When Cu4In in I4/m is calculated with r2SCAN, the zz component of the Cu electric-field-gradient tensor in its principal axis system is 1.25 ×10²¹ V/m², the EFG asymmetry parameter η at the Cu site is 0.81, the abs(CQ) for Cu is 6.66 MHz, the highest-frequency Cu NQR line is 3.68 MHz, the zz component of the In electric-field-gradient tensor in its principal axis system is 1.82 ×10²¹ V/m² and the EFG asymmetry parameter η at the In site is 0.00. When AlPrSi2 in P-3m1, No. 164 is calculated with r2SCAN, the zz component of the Al electric-field-gradient tensor in its principal axis system is -0.07 ×10²¹ V/m², the EFG asymmetry parameter η at the Al site is 0.00, the abs(CQ) for Al is 0.245 MHz and the highest-frequency Al NQR line is 0.074 MHz. We ran r2SCAN on AsHf2Zn in P21/m, No. 11 and found that its zz component of the Zn electric-field-gradient tensor in its principal axis system is -5.25 ×10²¹ V/m², its EFG asymmetry parameter η at the Zn site is 0.46, its abs(CQ) for Zn is 15.5 MHz, its highest-frequency Zn NQR line is 4.47 MHz, its zz component of the As electric-field-gradient tensor in its principal axis system is 4.58 ×10²¹ V/m² and its EFG asymmetry parameter η at the As site is 0.52. We ran r2SCAN on Fe2LaP2 in I4/mmm, No. 139 and found that its zz component of the La electric-field-gradient tensor in its principal axis system is -2.88 ×10²¹ V/m², its EFG asymmetry parameter η at the La site is 0.12, its abs(CQ) for La is 14.3 MHz, its highest-frequency La NQR line is 3.07 MHz, its zz component of the Fe electric-field-gradient tensor in its principal axis system is 1.45 ×10²¹ V/m² and its EFG asymmetry parameter η at the Fe site is 0.40. When DyNi2P2 in I4/mmm is calculated with r2SCAN, the zz component of the Ni electric-field-gradient tensor in its principal axis system is 1.24 ×10²¹ V/m², the EFG asymmetry parameter η at the Ni site is 0.00, the abs(CQ) for Ni is 4.86 MHz, the highest-frequency Ni NQR line is 2.43 MHz, the zz component of the P electric-field-gradient tensor in its principal axis system is 6.32 ×10²¹ V/m² and the EFG asymmetry parameter η at the P site is 0.00. We ran r2SCAN on LiO6RuSr2 in P21/c, No. 14 and found that its zz component of the Li electric-field-gradient tensor in its principal axis system is 0.01 ×10²¹ V/m², its zz component of the Sr electric-field-gradient tensor in its principal axis system is -1.70 ×10²¹ V/m², its EFG asymmetry parameter η at the Sr site is 0.01, its abs(CQ) for Sr is 12.5 MHz, its highest-frequency Sr NQR line is 2.09 MHz and its zz component of the Ru electric-field-gradient tensor in its principal axis system is -0.41 ×10²¹ V/m². When Bi2CsGaK2 in Ibam, No. 72 is calculated with r2SCAN+rVV10, the zz component of the Bi electric-field-gradient tensor in its principal axis system is -52.3 ×10²¹ V/m², the EFG asymmetry parameter η at the Bi site is 0.61, the abs(CQ) for Bi is 533 MHz and the highest-frequency Bi NQR line is 86.2 MHz. When Ag4MgPd5 in P4/mmm, No. 123 is calculated with r2SCAN, the zz component of the Mg electric-field-gradient tensor in its principal axis system is 0.34 ×10²¹ V/m², the EFG asymmetry parameter η at the Mg site is 0.00, the abs(CQ) for Mg is 1.61 MHz and the highest-frequency Mg NQR line is 0.484 MHz. We ran r2SCAN+rVV10 on At3InTl2 in Immm, No. 71 and found that its zz component of the Tl electric-field-gradient tensor in its principal axis system is 0.20 ×10²¹ V/m², its EFG asymmetry parameter η at the Tl site is 0.76, its zz component of the In electric-field-gradient tensor in its principal axis system is -0.21 ×10²¹ V/m², its EFG asymmetry parameter η at the In site is 0.78, its abs(CQ) for In is 3.90 MHz and its highest-frequency In NQR line is 0.618 MHz. We ran r2SCAN on B4Mo2NbW in Amm2, No. 38 and found that its zz component of the Nb electric-field-gradient tensor in its principal axis system is 1.07 ×10²¹ V/m², its EFG asymmetry parameter η at the Nb site is 0.44, its abs(CQ) for Nb is 8.24 MHz, its highest-frequency Nb NQR line is 1.35 MHz, its zz component of the W electric-field-gradient tensor in its principal axis system is 7.51 ×10²¹ V/m² and its EFG asymmetry parameter η at the W site is 0.96. When AuIn3Sn in C2/m, No. 12 is calculated with r2SCAN, the zz component of the Sn electric-field-gradient tensor in its principal axis system is -6.66 ×10²¹ V/m² and the EFG asymmetry parameter η at the Sn site is 0.43. When Hf2InNSc in P4/mmm, No. 123 is calculated with r2SCAN, the zz component of the Sc electric-field-gradient tensor in its principal axis system is -5.57 ×10²¹ V/m², the EFG asymmetry parameter η at the Sc site is 0.00, the abs(CQ) for Sc is 29.6 MHz, the highest-frequency Sc NQR line is 6.35 MHz, the zz component of the Hf electric-field-gradient tensor in its principal axis system is -42.8 ×10²¹ V/m² and the EFG asymmetry parameter η at the Hf site is 0.35. When CaLaPuN3 in P21/m is calculated with r2SCAN, the zz component of the Ca electric-field-gradient tensor in its principal axis system is -0.73 ×10²¹ V/m², the EFG asymmetry parameter η at the Ca site is 0.11, the abs(CQ) for Ca is 0.717 MHz, the highest-frequency Ca NQR line is 0.153 MHz, the zz component of the La electric-field-gradient tensor in its principal axis system is -7.98 ×10²¹ V/m² and the EFG asymmetry parameter η at the La site is 0.27. When beta-AlH6Na3 in Fm-3m, No. 225 is calculated with r2SCAN, the zz component of the Al electric-field-gradient tensor in its principal axis system is 0.00 ×10²¹ V/m², the zz component of the H electric-field-gradient tensor in its principal axis system is 0.78 ×10²¹ V/m², the EFG asymmetry parameter η at the H site is 0.00, the abs(CQ) for H is 0.054 MHz and the highest-frequency H NQR line is 0.040 MHz. When CuFHO in P21/c, No. 14 is calculated with r2SCAN+U+rVV10, the zz component of the F electric-field-gradient tensor in its principal axis system is 5.83 ×10²¹ V/m² and the EFG asymmetry parameter η at the F site is 0.51. We ran r2SCAN+U on Ba2CoO4 in Pnma, No. 62 and found that its zz component of the Co electric-field-gradient tensor in its principal axis system is 2.81 ×10²¹ V/m², its EFG asymmetry parameter η at the Co site is 0.94, its abs(CQ) for Co is 28.5 MHz and its highest-frequency Co NQR line is 5.54 MHz. When Cl3Cs3F2Rb2 in I4/mmm, No. 139 is calculated with r2SCAN+rVV10, the zz component of the Rb electric-field-gradient tensor in its principal axis system is 7.72 ×10²¹ V/m², the EFG asymmetry parameter η at the Rb site is 0.00, the abs(CQ) for Rb is 24.9 MHz, the highest-frequency Rb NQR line is 12.5 MHz, the zz component of the F electric-field-gradient tensor in its principal axis system is -0.20 ×10²¹ V/m² and the EFG asymmetry parameter η at the F site is 0.00. When BCoF5 in C2/c, No. 15 is calculated with r2SCAN+U, the zz component of the Co electric-field-gradient tensor in its principal axis system is 9.32 ×10²¹ V/m², the EFG asymmetry parameter η at the Co site is 0.68, the abs(CQ) for Co is 94.6 MHz, the highest-frequency Co NQR line is 19.3 MHz, the zz component of the B electric-field-gradient tensor in its principal axis system is 0.033 ×10²¹ V/m² and the EFG asymmetry parameter η at the B site is 0.22. We ran r2SCAN+U+rVV10 on Cs2TlMnBr6 in Fm-3m and found that its zz component of the Cs electric-field-gradient tensor in its principal axis system is -0.10 ×10²¹ V/m², its EFG asymmetry parameter η at the Cs site is 0.00, its abs(CQ) for Cs is 0.0082 MHz, its highest-frequency Cs NQR line is 0.0017 MHz, its zz component of the Tl electric-field-gradient tensor in its principal axis system is 0.95 ×10²¹ V/m² and its EFG asymmetry parameter η at the Tl site is 0.00. When ordered Rb0.25K0.75ZnBr3 in R32, No. 155 is calculated with r2SCAN+rVV10, the zz component of the Rb electric-field-gradient tensor in its principal axis system is 0.129 ×10²¹ V/m², the EFG asymmetry parameter η at the Rb site is 0.00, the abs(CQ) for Rb is 0.415 MHz, the highest-frequency Rb NQR line is 0.208 MHz, the zz component of the K electric-field-gradient tensor in its principal axis system is 0.33 ×10²¹ V/m² and the EFG asymmetry parameter η at the K site is 0.80. We ran r2SCAN+rVV10 on ordered Cs2Ge0.5Si0.5S3 in Cm, No. 8 and found that its zz component of the Ge electric-field-gradient tensor in its principal axis system is -9.38 ×10²¹ V/m², its EFG asymmetry parameter η at the Ge site is 0.78, its abs(CQ) for Ge is 44.4 MHz, its highest-frequency Ge NQR line is 7.03 MHz, its zz component of the Si electric-field-gradient tensor in its principal axis system is -3.62 ×10²¹ V/m² and its EFG asymmetry parameter η at the Si site is 0.85. When Cl2IMnRb in P21/m, No. 11 is calculated with r2SCAN+U+rVV10, the zz component of the Rb electric-field-gradient tensor in its principal axis system is 2.17 ×10²¹ V/m², the EFG asymmetry parameter η at the Rb site is 0.56, the abs(CQ) for Rb is 7.00 MHz, the highest-frequency Rb NQR line is 3.68 MHz, the zz component of the Mn electric-field-gradient tensor in its principal axis system is -5.33 ×10²¹ V/m² and the EFG asymmetry parameter η at the Mn site is 0.76. When Ir5RhW2 in Amm2, No. 38 is calculated with r2SCAN, the zz component of the Rh electric-field-gradient tensor in its principal axis system is -1.70 ×10²¹ V/m² and the EFG asymmetry parameter η at the Rh site is 0.23. We ran r2SCAN+rVV10 on Ag2F8NaTc in P2/m, No. 10 and found that its zz component of the Tc electric-field-gradient tensor in its principal axis system is 6.18 ×10²¹ V/m², its EFG asymmetry parameter η at the Tc site is 0.39, its abs(CQ) for Tc is 19.3 MHz and its highest-frequency Tc NQR line is 3.17 MHz. When CdHgOSe in Pca21, No. 29 is calculated with r2SCAN, the zz component of the Cd electric-field-gradient tensor in its principal axis system is 11.5 ×10²¹ V/m², the EFG asymmetry parameter η at the Cd site is 0.46, the zz component of the O electric-field-gradient tensor in its principal axis system is -2.32 ×10²¹ V/m², the EFG asymmetry parameter η at the O site is 0.55, the abs(CQ) for O is 1.44 MHz and the highest-frequency O NQR line is 0.410 MHz. When AuCsH3Rb in P63/mmc, No. 194 is calculated with r2SCAN, the zz component of the Cs electric-field-gradient tensor in its principal axis system is 8.09 ×10²¹ V/m², the EFG asymmetry parameter η at the Cs site is 0.00, the abs(CQ) for Cs is 0.671 MHz, the highest-frequency Cs NQR line is 0.144 MHz, the zz component of the Rb electric-field-gradient tensor in its principal axis system is 1.30 ×10²¹ V/m² and the EFG asymmetry parameter η at the Rb site is 0.00. When FePt3Si4Zr2 in P-4m2, No. 115 is calculated with r2SCAN, the zz component of the Zr electric-field-gradient tensor in its principal axis system is 4.57 ×10²¹ V/m², the EFG asymmetry parameter η at the Zr site is 0.24, the abs(CQ) for Zr is 19.4 MHz, the highest-frequency Zr NQR line is 5.77 MHz, the zz component of the Fe electric-field-gradient tensor in its principal axis system is -11.4 ×10²¹ V/m² and the EFG asymmetry parameter η at the Fe site is 0.05. When erythrosiderite (K2FeCl5·H2O) is calculated with r2SCAN+U, the zz component of the K electric-field-gradient tensor in its principal axis system is 0.96 ×10²¹ V/m², the EFG asymmetry parameter η at the K site is 0.35, the abs(CQ) for K is 1.39 MHz, the highest-frequency K NQR line is 0.711 MHz, the zz component of the Fe electric-field-gradient tensor in its principal axis system is 0.70 ×10²¹ V/m² and the EFG asymmetry parameter η at the Fe site is 0.80. When GdRhI in P-3m1 is calculated with r2SCAN+rVV10, the zz component of the Gd electric-field-gradient tensor in its principal axis system is -6.57 ×10²¹ V/m², the EFG asymmetry parameter η at the Gd site is 0.01, the abs(CQ) for Gd is 202 MHz, the highest-frequency Gd NQR line is 101 MHz, the zz component of the Rh electric-field-gradient tensor in its principal axis system is 1.00 ×10²¹ V/m² and the EFG asymmetry parameter η at the Rh site is 0.17. When Al4IrNiRu2 in R-3m, No. 166 is calculated with r2SCAN, the zz component of the Ni electric-field-gradient tensor in its principal axis system is 0.33 ×10²¹ V/m², the EFG asymmetry parameter η at the Ni site is 0.00, the abs(CQ) for Ni is 1.29 MHz, the highest-frequency Ni NQR line is 0.643 MHz, the zz component of the Ru electric-field-gradient tensor in its principal axis system is 0.53 ×10²¹ V/m² and the EFG asymmetry parameter η at the Ru site is 0.00. We ran r2SCAN on Al2Ni9Ti in P4/mmm, No. 123 and found that its zz component of the Ti electric-field-gradient tensor in its principal axis system is 0.33 ×10²¹ V/m², its EFG asymmetry parameter η at the Ti site is 0.00, its abs(CQ) for Ti is 1.96 MHz, its highest-frequency Ti NQR line is 0.420 MHz and its zz component of the Al electric-field-gradient tensor in its principal axis system is -0.04 ×10²¹ V/m². When Cl2GeTe in Pnna, No. 52 is calculated with r2SCAN+rVV10, the zz component of the Cl electric-field-gradient tensor in its principal axis system is 23.9 ×10²¹ V/m², the EFG asymmetry parameter η at the Cl site is 0.09, the abs(CQ) for Cl is 47.2 MHz and the highest-frequency Cl NQR line is 23.6 MHz.